Within r2SCAN+rVV10, Na3LaEr2Te6 (C2/m) is found to have a ΔH_f of -1.58 eV per atom. Within DFT (r2SCAN), RhMg4 (I4/m, tetragonal) is found to have a K_0 of 54 GPa.